Electrons in the conduction band of Lu$_{2}$Si$_{2}$O$_{7}$ (lutetium pyrosilicate) in #96 was studied in HSE06 with spin–orbit coupling, where its Seebeck coefficient S at T = 600 K and doping concentration 1e+18 cm⁻³ equals -482 μV/K, its Seebeck coefficient S at T = 600 K and doping concentration 1e+19 cm⁻³ equals -287 μV/K and its Seebeck coefficient S at T = 600 K and doping concentration 1e+20 cm⁻³ equals -116 μV/K.